Computed values

Zr8Cu3Zn in P4/mmm | r2SCAN meta-GGA | CIE 1976 lightness 80 | a* value -1 | CIELAB b* -3 | colour coordinate C* (CIELAB) 3
manganese distannide (MnSn2) in P4/mmm | DFT-LDA (remark: not the ground state) | lowest ω_opt(Γ) (< 0 if imaginary) 57.92 1/cm